Computed values

[r²SCAN+U] Mo2O3(OH) in P1: unit cell volume (Z = 1) = 73.43 Å³
[r²SCAN+U] nickel trifluoride in I41/a: unit cell volume = 479.7 Å³, number of formula units Z = 8
[DFT (LDA)] GaAlAsBi in I212121: unit cell volume (Z = 4) = 417.9 Å³, volume per atom = 26.12 Å³
[MS0] AgPd5AlGa in I4mm: cell volume V (16 atoms) = 232.9 Å³
[DFT-r2SCAN] TaMn4Pt15 in P4/mmm: conventional cell volume (Z = 1) = 302.0 Å³
[r²SCAN+D3] RbCu2VS4 in Ama2: unit cell volume (Z = 4) = 705.3 Å³, volume per atom = 22.04 Å³
[MACE-MPA-0 (machine-learned potential)] TaNbS5 in Cm: conventional cell volume = 375.5 Å³, number of atoms in the cell = 14
[vdW-DF-cx] B19 MoPt: unit-cell volume = 59.84 Å³, number of atoms in the cell = 4
[r²SCAN+rVV10] CsAgPaTe3 in P21/m: conventional cell volume = 454.0 Å³, number of atoms in the cell = 12, volume per atom = 37.83 Å³
[r²SCAN+U] KTi(SO4)2 in C2/m: unit cell volume = 340.8 Å³, number of formula units Z = 2
[DFT-PBEsol] TiNb2GaC3 in R3m: conventional cell volume (hexagonal axes) = 250.4 Å³, number of formula units Z = 3, volume per atom = 11.92 Å³
[DFT-HSE06] CoMn2TiO6 in R3: unit-cell volume (hexagonal axes) = 305.9 Å³, number of atoms in the cell = 30, volume per atom = 10.20 Å³
[DFT-r2SCAN] Tb2Mo4Al3C3 in C2/m: cell volume V (Z = 2) = 361.9 Å³
[DFT-PBEsol] ordered Hf1.5Zr0.5Pd in P4mm: conventional cell volume (6 atoms) = 113.8 Å³
[DFT-r2SCAN] UGe2 in Cmmm: cell volume = 254.8 Å³, number of formula units Z = 4
[DFT-PBEsol] Al4W5 in I4/mmm: volume of the conventional unit cell (18 atoms) = 276.8 Å³, volume per atom = 15.38 Å³
[DFT-r2SCAN] CeRuCu in P4/nmm: unit-cell volume = 106.4 Å³, number of formula units Z = 2, volume per atom = 17.73 Å³
[PBEsol+SOC] VW in Pm-3m: cell volume (Z = 1) = 28.24 Å³, volume per atom = 14.12 Å³
[DFT-HSE06] Sr4HfTi3O12 in P4/mnc: unit cell volume (40 atoms) = 491.6 Å³
[PET-OMat-S+D3(BJ) (machine-learned potential)] ScGaN2 in C2: unit cell volume = 251.0 Å³, number of formula units Z = 6
[OFR2] Zr2TiSi2 in P4/mbm: unit cell volume (Z = 2) = 174.2 Å³, volume per atom = 17.42 Å³
[DFT (LDA)] potassium tetrafluoroindate in I-4m2: volume of the conventional unit cell = 186.5 Å³, number of formula units Z = 2
[r²SCAN-L] zinc phosphorus trisulfide in C2/m: unit-cell volume = 412.0 Å³, number of atoms in the cell = 20, volume per atom = 20.60 Å³
[PET-OMat-S (machine-learned potential)] LaCuAl3 in I4mm: cell volume V (10 atoms) = 197.5 Å³, volume per atom = 19.75 Å³
[PET-OMat-S (machine-learned potential)] Nb2V3Ru3 in Cmmm: volume of the unit cell (16 atoms) = 237.0 Å³
[PET-OMat-S (machine-learned potential)] Al3PAsSb in P3m1: conventional cell volume = 148.1 Å³, number of atoms in the cell = 6
[DFT-r2SCAN] Y6PdIn2 in P-62m: conventional cell volume (9 atoms) = 254.9 Å³
[r²SCAN+rVV10] Cs5CuAs2 in R-3m: unit-cell volume (hexagonal axes) = 903.6 Å³, number of formula units Z = 3
[CHGNet 0.3.0+D3(BJ) (machine-learned potential)] LuTiO3Cl in C2/m: conventional cell volume = 343.4 Å³, number of atoms in the cell = 24
[DFT-r2SCAN] SmPd6Ge4 in P-6m2: unit cell volume = 181.2 Å³, number of formula units Z = 1
[EAM (force field)] Ta2W3 in P4/mmm: conventional cell volume (10 atoms) = 165.7 Å³
[DFT-r2SCAN] ordered Hf0.5Zr0.5Mn2 in P63mc: unit cell volume (12 atoms) = 194.6 Å³